stannite Cu2CdSnS4 (space group I-42m, #121), antisite Cu on the Cd sublattice, at the chemical potential limit most favorable to the defect by r2SCAN with HSE06 band edges → formation energy with Fermi level in mid gap 0.31 eV
Nb5Rh4Au (space group P4/mmm) by r2SCAN → mean Bader basin volume (Nb) 13.8 Å³, mean Bader basin volume (Rh) 17.6 Å³, mean Bader basin volume (Au) 20.2 Å³
CsRb2Ca2Cl7 (space group I4/mmm, #139) by r2SCAN+rVV10 → electrons per atom (filled shells, Cs 5p) 6.0, band centre from the valence band top (filled shells, Cs 5p) -5.97 eV, electrons per atom (filled shells, Rb 4p) 6.0, band centre from the valence band top (filled shells, Rb 4p) -8.57 eV, electrons per atom (filled shells, Cl 3p) 5.8, band centre from the valence band top (filled shells, Cl 3p) -0.97 eV
WRu8 (space group I4/mmm) by PBEsol → density of states within about 0.2 eV of the Fermi level 1.086 states/eV per atom, shear modulus (Hill average) 181.3 GPa, Young's modulus (Hill average) 461.7 GPa, elastic constant C11 624.1 GPa, elastic constant C12 133.1 GPa, elastic constant C13 259.7 GPa
Sr2NiPdAl4 (space group Amm2, #38) by r2SCAN (remark: metallic, and in good metals electrons carry most of the heat) → bulk over shear modulus 1.54, longitudinal sound speed 5.04 km/s, transverse sound speed 2.97 km/s, mean sound speed 3.29 km/s, Debye temperature 352 K, minimum lattice thermal conductivity 0.79 W/(m K)
La3AuGa3Ge2 (10-10) surface (space group P-62m, #189), t_film = 6.3 Å by HSE06 → theoretical band gap 0.0 eV
AuAlAt4 (space group I-4, #82) by r2SCAN+rVV10 shifted to the HSE06 gap → refractive index at long wavelengths 2.39, electronic permittivity 5.74, refractive index at 589 nm 2.63, birefringence at long wavelengths 0.023, birefringence at 589 nm 0.027, onset of direct absorption at 1 per μm 2.31 eV
SrPd2Zn9 (space group I41/amd) by r2SCAN → nearest neighbours (Pd–Zn) 2.59 Å, nearest neighbours (Sr–Zn) 3.35 Å
NiRhSi4 (space group P4/mmm, #123) by SG4 → energy of mixing from NiSi2 and RhSi2 in the Fm-3m structure -26.46 meV/atom
C13H18N8 (space group P-1, #2) by HSE06 → theoretical least direct gap 4.15 eV, theoretical band gap with spin-orbit coupling 4.05 eV
K2OsO4 (space group C2/m, #12) by r2SCAN shifted to the HSE06 gap → theoretical onset above band gap 0.08 eV, onset of direct absorption at 10 per μm 2.71 eV, direct absorption at 589 nm 0.00 per μm, efficiency of an ideal solar cell 0.5 μm thick by direct absorption 10.8 %
Zr2CrPt (space group P4/mmm) by r2SCAN+SOC → magnetic anisotropy energy 0.10 meV per magnetic atom, spin magnetisation 0.11 T
ordered GaP0.25As0.75 (space group P-4m2, #115) by PBEsol → volume 22 Å³ per atom
RbTe3 (space group Cmcm, #63) by r2SCAN+rVV10 → exfoliation energy 19.6 meV/Å², exfoliation energy without the dispersion term 5.7 meV/Å²
Sr2AgAu (space group Pmc2_1, #26) by r2SCAN → elastic constant (C44) 16.6 GPa, elastic constant (C55) 21.9 GPa, elastic constant (C66) 22.7 GPa
rocksalt CaO (space group Fm-3m, #225) by r2SCAN → highest mode slope 6.2 cm-1/GPa, highest mode Gruneisen parameter 2.54, least Gruneisen parameter of modes from 50 cm-1 2.54, bulk modulus 117 GPa; vs experimental value: bulk modulus 111 GPa (lime, 298 K, isothermal)